Simulation summary

FeCo6Pt3 (C2/m) | DFT (r2SCAN) | cell volume V 249.2 Å³ | number of atoms in the cell 20 | volume per atom 12.46 Å³
BaRhBiO6 (#149) | DFT (r2SCAN) | cell volume V 146.4 Å³ | number of atoms in the cell 9
CdZnSiS4 (#82) | DFT (PBEsol) | cell volume V (14 atoms) 293.4 Å³
TePI (#156) | HSE06+D3 | cell volume V (Z = 1) 87.79 Å³
krypton (#225) | PBEsol+D3(BJ) | cell volume V 181.8 Å³ | number of atoms in the cell 4 | volume per atom 45.46 Å³
Co3Ir3Ni2Si4 (#121) | DFT (LDA) | cell volume V (24 atoms) 308.1 Å³
Ir3ZnGa2 (P4/mmm) | hybrid DFT (HSE06) | cell volume V 82.05 Å³ | number of formula units Z 1
Li6CdZn5V5SbO24 (#1) | DFT (PBEsol) | cell volume V (42 atoms) 561.1 Å³ | volume per atom 13.36 Å³
In2AlGa3As4Sb2 (#8) | DFT (LDA) | cell volume V (Z = 2) 623.2 Å³
In2MoO6 (#136) | DFT (r2SCAN) | cell volume V (Z = 2) 221.4 Å³
Ru3In2B2 (#65) | TM | cell volume V (14 atoms) 181.7 Å³
Hf4Ti3C3N4 (#107) | PET-OMat-S (machine-learned potential) | cell volume V (Z = 2) 315.6 Å³ | volume per atom 11.27 Å³
Pb4SnS4Te (R3m) | DFT (r2SCAN) | cell volume V (hexagonal axes, 30 atoms) 831.2 Å³
CuGaSiO4 (C2/m) | DFT (r2SCAN) | cell volume V 285.2 Å³ | number of formula units Z 4
Sc2Rh3In2 (R-3m) | r2SCAN+SOC | cell volume V (hexagonal axes) 383.1 Å³ | number of formula units Z 3 | volume per atom 18.24 Å³
La3ScS4 (#65) | PET-OMAD-S (machine-learned potential) | cell volume V 362.8 Å³ | number of formula units Z 2
Mg5ZnO6 (#10) | SevenNet-l3i5 (machine-learned potential) | cell volume V (Z = 1) 116.8 Å³
Mg2CdHgTe4 (#6) | r2SCAN0 | cell volume V (8 atoms) 273.5 Å³
Ca3PbI8 (#164) | PET-MAD-S 1.6+D3(BJ) (machine-learned potential) | cell volume V 486.5 Å³ | number of formula units Z 1 | volume per atom 40.54 Å³
Sr2ScNbO6 (#123) | DFT (PBE) | cell volume V 136.3 Å³ | number of formula units Z 1
Sn3SiGe (Imma) | hybrid DFT (HSE06) | cell volume V (20 atoms) 584.3 Å³ | volume per atom 29.21 Å³
LuYO4 (#8) | hybrid DFT (HSE06) | cell volume V 150.1 Å³ | number of atoms in the cell 12 | volume per atom 12.51 Å³
ZrO2 (C2/m) | rigid-ion Morse (force field) | cell volume V (24 atoms) 361.5 Å³
BaSrNiAsO6 (#129) | DFT (PBEsol) | cell volume V 230.9 Å³ | number of atoms in the cell 20